DFT results

Formula  Symmetry  Theory  Mean imaginary part of the interband dielectric function from 800 to 2500 nm
TaPtTe5  Cmcm  r2SCAN+rVV10  22
LaRh5SbP2  P4/mmm  r2SCAN meta-GGA  32
Al9Ca2Sr3  #166  r2SCAN meta-GGA  38
Al3Cu2Hf2NiTi  #38  r2SCAN meta-GGA  41
Au6CaCu6  #71  r2SCAN meta-GGA  45
Bi2GaSr  #129  r2SCAN+rVV10  9.7
PSc5Te5  #12  r2SCAN+rVV10  5.6
HfNi2Si2  I4/mmm  r2SCAN meta-GGA  19
Fe2RuTa3  #123  r2SCAN meta-GGA  35
Ir3La2RuSb4  #115  r2SCAN meta-GGA  23
Pd8Sb  I4/mmm  r2SCAN meta-GGA  53
Au3Ba2Sn  #44  r2SCAN meta-GGA  25